First-principles data

| Crystal | Space group | Functional | Reflectance (450 nm) [%] | Reflectance (550 nm) [%] | Reflectance (633 nm) [%] | Reflectance (650 nm) [%] |
|---|---|---|---|---|---|---|
| Y2MgCu4Ga3 | P-4m2 | DFT-r2SCAN | 38 | 51 | 72 | 74 |
| BiFeSbO6 | P312 | r2SCAN+U | 17 | 17 | 12 | 11 |
| Pt3P2 | C2/c | DFT-r2SCAN | 52 | 55 | 54 | 54 |
| ZrCu3Zn9 | C2/m | DFT-r2SCAN | 51 | 53 | 60 | 61 |
| NdTe2Se | Cmcm | r2SCAN+rVV10 | 39 | 55 | 68 | 68 |
| Zr4GaSi | P4/mcc | DFT-r2SCAN | 49 | 49 | 51 | 50 |
| Co2Pt2GeSi | P4mm | DFT-r2SCAN | 49 | 53 | 49 | 49 |
| Ba2PtGaAl2 | P4mm | DFT-r2SCAN | 54 | 57 | 61 | 62 |
| ScCuAu2 | Pmmn | DFT-r2SCAN | 43 | 47 | 62 | 64 |
| La4MgZn2Al | R-3m | DFT-r2SCAN | 57 | 63 | 59 | 59 |
| SrMn2C2 | I4/mmm | DFT-r2SCAN | 28 | 38 | 41 | 41 |
| W2Ir2PtB5 | Imm2 | DFT-r2SCAN | 50 | 47 | 54 | 55 |